Simulation summary

r2SCAN+SOC predicts that Mg$_4$Au$_2$In (R$\bar{3}$m) (remark: doubtful: it includes the strain energy of another functional's geometry) has an E$_f$ of -0.4 eV atom⁻¹. r2SCAN+rVV10 gives KRhRuCl$_6$ (P312) an E$_f$ of -1.1 eV atom⁻¹.